Formula & Space group & System & Theory & Result \\
\hline
cubic Ba$_2$YFeO$_6$ & Fm-3m, #225 & at 600 K & r²SCAN+U & size of cubic forces relative to harmonic forces in per cent for classical thermal motion 22; four-phonon percentage of the total scattering rate of heat-carrying phonons 16; percentage of lattice thermal conductivity from wave-like tunnelling 11 \\
monoclinic MnB$_2$O$_4$ & C2/c, #15 & at 600 K & r²SCAN+U & size of cubic forces relative to harmonic forces in per cent for classical thermal motion 16; four-phonon percentage of the total scattering rate of heat-carrying phonons 14; percentage of lattice thermal conductivity from wave-like tunnelling 16 \\
AgFeCr4Se8 & F-43m & at 600 K & r2SCAN & size of cubic forces relative to harmonic forces in per cent for classical thermal motion 26; four-phonon percentage of the total scattering rate of heat-carrying phonons 13; percentage of lattice thermal conductivity from wave-like tunnelling 8 \\
chlorosodalite (Na$_4$Al$_3$Si$_3$O$_{12}$Cl) & - & at 600 K & r2SCAN & size of cubic forces relative to harmonic forces in per cent for classical thermal motion 20; four-phonon percentage of the total scattering rate of heat-carrying phonons 16; percentage of lattice thermal conductivity from wave-like tunnelling 29 \\
monoclinic palladium diselenide (PdSe$_2$) & P2$_1$/c, #14 & at 600 K & r²SCAN+rVV10 & size of cubic forces relative to harmonic forces in per cent for classical thermal motion 23; four-phonon percentage of the total scattering rate of heat-carrying phonons 22; percentage of lattice thermal conductivity from wave-like tunnelling 2 \\
orthorhombic AgScHfS$_4$ & Imma, #74 & at 300 K & r2SCAN & size of cubic forces relative to harmonic forces in per cent for classical thermal motion 20; four-phonon percentage of the total scattering rate of heat-carrying phonons 9; percentage of lattice thermal conductivity from wave-like tunnelling 7 \\
trigonal BiCoRuO$_6$ & P312, #149 & at 300 K & r²SCAN+U & size of cubic forces relative to harmonic forces in per cent for classical thermal motion 16; four-phonon percentage of the total scattering rate of heat-carrying phonons 8; percentage of lattice thermal conductivity from wave-like tunnelling 6 \\
orthorhombic copper niobate (CuNb$_2$O$_6$) & Pbcn, #60 & at 300 K & r2SCAN & size of cubic forces relative to harmonic forces in per cent for classical thermal motion 15; four-phonon percentage of the total scattering rate of heat-carrying phonons 7; percentage of lattice thermal conductivity from wave-like tunnelling 14 \\
orthorhombic Ba$_4$Mn$_3$O$_{10}$ & Cmce, #64 & at 600 K & r²SCAN+U & size of cubic forces relative to harmonic forces in per cent for classical thermal motion 21; four-phonon percentage of the total scattering rate of heat-carrying phonons 15; percentage of lattice thermal conductivity from wave-like tunnelling 31 \\
monoclinic gadolinium niobate (GdNbO$_4$) & P2/c, #13 & at 600 K & r2SCAN & size of cubic forces relative to harmonic forces in per cent for classical thermal motion 20; four-phonon percentage of the total scattering rate of heat-carrying phonons 8; percentage of lattice thermal conductivity from wave-like tunnelling 16 \\
cubic Y$_2$GeSe$_4$ & Fd-3m, #227 & at 300 K & r²SCAN+rVV10 & size of cubic forces relative to harmonic forces in per cent for classical thermal motion 21; four-phonon percentage of the total scattering rate of heat-carrying phonons 7; percentage of lattice thermal conductivity from wave-like tunnelling 12 \\
monoclinic Cu$_2$NiO$_4$ & C2/c, #15 & at 600 K & r²SCAN+U & size of cubic forces relative to harmonic forces in per cent for classical thermal motion 22; four-phonon percentage of the total scattering rate of heat-carrying phonons 17; percentage of lattice thermal conductivity from wave-like tunnelling 16 \\
monoclinic La$_3$CuO$_6$ & P2/m, #10 & at 600 K & r2SCAN & size of cubic forces relative to harmonic forces in per cent for classical thermal motion 21; four-phonon percentage of the total scattering rate of heat-carrying phonons 12; percentage of lattice thermal conductivity from wave-like tunnelling 15 \\
rhombohedral Sr$_3$Ni$_2$O$_6$ & R-3c, #167 & at 600 K & r²SCAN+U & size of cubic forces relative to harmonic forces in per cent for classical thermal motion 21; four-phonon percentage of the total scattering rate of heat-carrying phonons 9; percentage of lattice thermal conductivity from wave-like tunnelling 20 \\
CaCrP2O7 & P-1 & at 600 K & r²SCAN+U & size of cubic forces relative to harmonic forces in per cent for classical thermal motion 19; four-phonon percentage of the total scattering rate of heat-carrying phonons 34; percentage of lattice thermal conductivity from wave-like tunnelling 50 \\
hauerite (MnS2) & Pa-3 & at 300 K & r2SCAN & size of cubic forces relative to harmonic forces in per cent for classical thermal motion 21; four-phonon percentage of the total scattering rate of heat-carrying phonons 6; percentage of lattice thermal conductivity from wave-like tunnelling 5 \\
rhombohedral rhodium trifluoride (RhF$_3$) & R-3c, #167 & at 300 K & r2SCAN & size of cubic forces relative to harmonic forces in per cent for classical thermal motion 16; four-phonon percentage of the total scattering rate of heat-carrying phonons 10; percentage of lattice thermal conductivity from wave-like tunnelling 2 \\
calcite-type ytterbium borate & - & at 600 K & r2SCAN & size of cubic forces relative to harmonic forces in per cent for classical thermal motion 20; four-phonon percentage of the total scattering rate of heat-carrying phonons 13; percentage of lattice thermal conductivity from wave-like tunnelling 13 \\
cubic LaAu$_3$Sc$_4$O$_{12}$ & Im-3, #204 & at 600 K & r2SCAN & size of cubic forces relative to harmonic forces in per cent for classical thermal motion 21; four-phonon percentage of the total scattering rate of heat-carrying phonons 8; percentage of lattice thermal conductivity from wave-like tunnelling 9 \\
RbZnBe3F9 & P-6c2 & at 300 K & r2SCAN & size of cubic forces relative to harmonic forces in per cent for classical thermal motion 20 \\
AlB2-type niobium diboride & P6/mmm, #191 & at 300 K & r2SCAN & size of cubic forces relative to harmonic forces in per cent for classical thermal motion 14; four-phonon percentage of the total scattering rate of heat-carrying phonons 10; percentage of lattice thermal conductivity from wave-like tunnelling 0.00 \\
orthorhombic indium antimonate (InSbO$_4$) & Cmmm, #65 & at 600 K & r2SCAN & size of cubic forces relative to harmonic forces in per cent for classical thermal motion 19; four-phonon percentage of the total scattering rate of heat-carrying phonons 13; percentage of lattice thermal conductivity from wave-like tunnelling 3 \\
SrVO(PO4) & C2/c & at 600 K & r²SCAN+U & size of cubic forces relative to harmonic forces in per cent for classical thermal motion 21; four-phonon percentage of the total scattering rate of heat-carrying phonons 12; percentage of lattice thermal conductivity from wave-like tunnelling 24 \\
tetragonal Zr$_2$TiO$_6$ & P4$_2$/mnm, #136 & at 300 K & r2SCAN & size of cubic forces relative to harmonic forces in per cent for classical thermal motion 14; four-phonon percentage of the total scattering rate of heat-carrying phonons 18; percentage of lattice thermal conductivity from wave-like tunnelling 19 \\
orthorhombic lithium beryllium silicate (Li$_2$BeSiO$_4$) & C222$_1$, #20 & at 300 K & r2SCAN & size of cubic forces relative to harmonic forces in per cent for classical thermal motion 15; four-phonon percentage of the total scattering rate of heat-carrying phonons 5; percentage of lattice thermal conductivity from wave-like tunnelling 4 \\
monoclinic Ca$_2$CuRh$_3$O$_8$ & Cm, #8 & at 600 K & r2SCAN & size of cubic forces relative to harmonic forces in per cent for classical thermal motion 23; four-phonon percentage of the total scattering rate of heat-carrying phonons 10; percentage of lattice thermal conductivity from wave-like tunnelling 8 \\
monoclinic SrBOF$_3$ & P2$_1$/c, #14 & at 600 K & r2SCAN & size of cubic forces relative to harmonic forces in per cent for classical thermal motion 19; four-phonon percentage of the total scattering rate of heat-carrying phonons 22; percentage of lattice thermal conductivity from wave-like tunnelling 37 \\
monoclinic BaLaAgO$_3$ & P2$_1$/m, #11 & at 300 K & r2SCAN & size of cubic forces relative to harmonic forces in per cent for classical thermal motion 20; four-phonon percentage of the total scattering rate of heat-carrying phonons 12; percentage of lattice thermal conductivity from wave-like tunnelling 10 \\
monoclinic nickel phosphorus triselenide (NiPSe$_3$) & C2/m, #12 & at 300 K & r²SCAN+rVV10 & size of cubic forces relative to harmonic forces in per cent for classical thermal motion 16; four-phonon percentage of the total scattering rate of heat-carrying phonons 6; percentage of lattice thermal conductivity from wave-like tunnelling 2 \\
cubic NbV$_2$Al & Fm-3m, #225 & at 300 K & r2SCAN & size of cubic forces relative to harmonic forces in per cent for classical thermal motion 10; four-phonon percentage of the total scattering rate of heat-carrying phonons 8; percentage of lattice thermal conductivity from wave-like tunnelling 1 \\
B1 potassium fluoride & - & at 300 K & r2SCAN & size of cubic forces relative to harmonic forces in per cent for classical thermal motion 29; four-phonon percentage of the total scattering rate of heat-carrying phonons 26; percentage of lattice thermal conductivity from wave-like tunnelling 2 \\
CaAu2O4 & I41/a & at 600 K & r2SCAN & size of cubic forces relative to harmonic forces in per cent for classical thermal motion 20; four-phonon percentage of the total scattering rate of heat-carrying phonons 8; percentage of lattice thermal conductivity from wave-like tunnelling 6 \\